Simulation summary

r2SCAN meta-GGA run on RbLiTiO3 (Cmcm) finished: density = 3.95 g/cm³, energy above competing phases = 25 meV/atom, cohesive energy = 5.31 eV/atom
r2SCAN meta-GGA run on CsNaO2 (Pmmn) finished: density = 4.32 g/cm³, cohesive energy = 2.98 eV/atom